Formula & Space group & System & Theory & Remark & Result & lab value \\
\hline
Ag2Au4Zn5 & No. 12 & - & r²SCAN & - & E_above_hull 64 meV/atom; cohesive energy 2.56 eV atom⁻¹; total density of states (TDOS) at EF 0.27 per eV per atom; bare Sommerfeld coefficient 6.9 mJ/(mol K²); ρ_calc 12.05 g/cc; E_form (SOC) -0.129 eV atom⁻¹ & - \\
amorphous Al62Zr24Mg14 oxide & - & - & r2SCAN+rVV10 & a learned potential made the glass & vibrational entropy S_vib at 300 K 1.80 k_B per atom; zero-point energy (ZPE) 83.0 meV/atom & - \\
Ni3Sb & No. 194 & - & PBEsol+DMFT & - & electronic specific-heat coefficient γ 11.936 mJ/(mol K²) & - \\
Sc6PtAg5 & No. 71 & - & r²SCAN & - & E_above_hull 11 meV/atom; cohesive energy 4.14 eV atom⁻¹; total density of states (TDOS) at EF 0.66 per eV per atom; bare Sommerfeld coefficient 18.6 mJ/(mol K²); ρ_calc 7.13 g/cc; E_form (SOC) -0.458 eV atom⁻¹ & - \\
PbCoTc2O8 & No. 12 & - & r2SCAN+U & - & E_above_hull 103 meV/atom; total density of states (TDOS) at EF 0.39 per eV per atom; bare Sommerfeld coefficient 11.0 mJ/(mol K²); ρ_calc 5.22 g/cc; E_form (SOC) -1.461 eV atom⁻¹ & - \\
SrRuAgP & P4/nmm & - & r²SCAN & - & E_above_hull 51 meV/atom; cohesive energy 4.30 eV atom⁻¹; total density of states (TDOS) at EF 0.47 per eV per atom; bare Sommerfeld coefficient 4.44 mJ/(mol K²); ρ_calc 6.24 g/cc & - \\
Hf2NbFe4Ge4 & No. 71 & - & PBEsol+DMFT & - & electronic specific-heat coefficient γ 53.49 mJ/(mol K²) & - \\
GdCuSn & P63mc & - & r²SCAN & - & E_above_hull 6 meV/atom; cohesive energy 4.36 eV atom⁻¹; total density of states (TDOS) at EF 0.11 per eV per atom; bare Sommerfeld coefficient 0.75 mJ/(mol K²); ρ_calc 8.56 g/cc; E_form (SOC) -0.632 eV atom⁻¹ & - \\
Ta5Nb5W2 & C2/m & - & r²SCAN & - & E_above_hull 8 meV/atom; cohesive energy 7.36 eV atom⁻¹; total density of states (TDOS) at EF 1.07 per eV per atom; bare Sommerfeld coefficient 30.4 mJ/(mol K²); ρ_calc 13.65 g/cc; E_form (SOC) -0.031 eV atom⁻¹ & - \\
SrScPt2Ga2 & No. 164 & - & r²SCAN & - & E_above_hull 0.0 meV/atom; cohesive energy 4.86 eV atom⁻¹; total density of states (TDOS) at EF 0.55 per eV per atom; bare Sommerfeld coefficient 7.74 mJ/(mol K²); ρ_calc 8.88 g/cc; E_form (SOC) -1.039 eV atom⁻¹ & - \\
Sr3Fe2(SeO3)6 & No. 167 & - & r2SCAN+U & - & vibrational contribution to the entropy at 50 K 58 J/(mol K); vibrational contribution to the entropy at 100 K 191 J/(mol K); vibrational contribution to the entropy at 200 K 450 J/(mol K); vibrational contribution to the entropy at 298 K 652 J/(mol K); vibrational contribution to the entropy at 600 K 1085 J/(mol K); vibrational contribution to the entropy at 1000 K 1438 J/(mol K) & - \\
Eu5Si3 & No. 140 & - & r²SCAN & - & E_above_hull 0.0 meV/atom; cohesive energy 3.70 eV atom⁻¹; total density of states (TDOS) at EF 0.91 per eV per atom; bare Sommerfeld coefficient 17.04 mJ/(mol K²); ρ_calc 6.21 g/cc & - \\
BaVO2H & P4/mmm & - & PBEsol+DMFT & - & electronic specific-heat coefficient γ 31.815 mJ/(mol K²) & - \\
t-HfO2 & - & - & GGA-PBEsol & - & entropy at 298.15 K 60.78 J/(mol K) & HfO2 (phase not stated): standard entropy = 59.3 J/(mol K) (298 K) \\
Ba2Pt3Zn6 & No. 189 & - & r²SCAN & - & E_above_hull 89 meV/atom; cohesive energy 3.23 eV atom⁻¹; total density of states (TDOS) at EF 0.38 per eV per atom; bare Sommerfeld coefficient 9.8 mJ/(mol K²); ρ_calc 9.01 g/cc; E_form (SOC) -0.482 eV atom⁻¹ & - \\
BaEuCu2P2 & No. 164 & - & r²SCAN & - & E_above_hull 2 meV/atom; cohesive energy 4.08 eV atom⁻¹; total density of states (TDOS) at EF 0.36 per eV per atom; bare Sommerfeld coefficient 5.04 mJ/(mol K²); ρ_calc 6.22 g/cc & - \\
AgCoZnGa & No. 216 & - & PBEsol+DMFT & - & electronic specific-heat coefficient γ 13.548 mJ/(mol K²) & - \\
Sc5BiSb4 & No. 71 & - & r2SCAN+rVV10 & - & E_above_hull 4 meV/atom; cohesive energy 4.56 eV atom⁻¹; total density of states (TDOS) at EF 0.15 per eV per atom; bare Sommerfeld coefficient 3.5 mJ/(mol K²); ρ_calc 6.00 g/cc; E_form (SOC) -1.073 eV atom⁻¹ & - \\
amorphous Si0.58B0.42OxNy (N/(N+O) = 0.18) & - & - & r2SCAN+rVV10 & a learned potential made the glass & vibrational entropy S_vib at 300 K 1.53 k_B per atom; zero-point energy (ZPE) 116 meV/atom & - \\
MgRh3Sn2 & No. 65 & - & r²SCAN & - & E_above_hull 68 meV/atom; cohesive energy 4.63 eV atom⁻¹; total density of states (TDOS) at EF 0.30 per eV per atom; bare Sommerfeld coefficient 4.26 mJ/(mol K²); ρ_calc 9.83 g/cc; E_form (SOC) -0.535 eV atom⁻¹ & - \\
TaZrCrRu & No. 99 & on the lattice of TaNbCrRu & PBEsol+DMFT & - & electronic specific-heat coefficient γ 11.864 mJ/(mol K²) & - \\
Co2Ge & No. 62 & +1.6% uniaxial strain along [010], other dimensions held & PBEsol+DMFT & - & electronic specific-heat coefficient γ 20.055 mJ/(mol K²) & - \\
Mg3PCl3 & No. 221 & - & PET-OMAD-S (machine-learned potential) & - & min. optical phonon freq. at Γ (imag. as negative) 90.45 1/cm; direction-averaged CLTE at 300 K 19.50 ×10⁻⁶ K⁻¹; thermodynamic Grüneisen parameter γth at 300 K 1.662; constant-pressure heat capacity at 300 K 166.04 J/(mol K); entropy at 298.15 K 213.43 J/(mol K) & - \\
perovskite KZnF3 & No. 221 & element: F & PBEsol, harmonic & - & ratio of upper to lower edge frequency of the lowest phonon band gap (PBEsol, 1 if no gap) 1.07; ZPE (PBEsol) 37.9 meV/atom; PBEsol vibrational entropy S_vib at 298 K 152.0 J/(mol K); PBEsol fluorine phonon band center 235.2 1/cm; PBEsol average force constant of fluorine 80 N/m; 1D u_rms (F, 0 K, PBEsol) 0.0724 Å & - \\
Zr2NiIn & P4/mmm & - & PBEsol+DMFT & - & electronic specific-heat coefficient γ 11.148 mJ/(mol K²) & - \\
TbCrB4 & No. 55 & - & r²SCAN & - & E_above_hull 0.0 meV/atom; total density of states (TDOS) at EF 0.04 per eV per atom; bare Sommerfeld coefficient 0.60 mJ/(mol K²); ρ_calc 7.11 g/cc; total moment (4f moments not included) 0.00 μB per formula unit & - \\
PdSn2 & No. 216 & - & r2SCAN, harmonic, at constant volume & - & harmonic heat capacity at 298 K by r2SCAN 73.2 J/(mol K) & - \\
CdMo6S8 & R-3 & - & r²SCAN & - & E_above_hull 4 meV/atom; cohesive energy 4.69 eV atom⁻¹; total density of states (TDOS) at EF 0.61 per eV per atom; bare Sommerfeld coefficient 21.4 mJ/(mol K²); ρ_calc 5.65 g/cc & - \\
WPt2Co & No. 40 & - & PBEsol+DMFT & - & electronic specific-heat coefficient γ 19.600 mJ/(mol K²) & - \\
Y4Pd15In & No. 123 & - & r²SCAN & - & E_above_hull 7 meV/atom; cohesive energy 4.82 eV atom⁻¹; total density of states (TDOS) at EF 0.46 per eV per atom; bare Sommerfeld coefficient 21.8 mJ/(mol K²); ρ_calc 10.13 g/cc & - \\
CdAl4As4S & R3m & - & r²SCAN & - & vibrational contribution to the entropy at 50 K 30 J/(mol K); vibrational contribution to the entropy at 100 K 90 J/(mol K); vibrational contribution to the entropy at 200 K 201 J/(mol K); vibrational contribution to the entropy at 298 K 285 J/(mol K); vibrational contribution to the entropy at 600 K 448 J/(mol K); vibrational contribution to the entropy at 1000 K 573 J/(mol K) & - \\
Ni3Sn4 & No. 12 & - & r2SCAN, harmonic & - & vibrational entropy S_vib at 298 K (r2SCAN) 255.5 J/(mol K); highest Γ-point phonon frequency without LO-TO splitting (r2SCAN) 242 1/cm; most negative vibrational frequency with the r2SCAN meta-GGA (0 if all frequencies are real) 0 1/cm; frequency of the lowest-lying optic mode at the Brillouin-zone centre (r²SCAN, imaginary taken as negative) 97 1/cm; mean phonon wavenumber at the r²SCAN level 143 1/cm; r2SCAN zero-point vibrational energy 26.6 meV/atom & standard entropy = 257.9 J/(mol K) (δ, 298 K) \\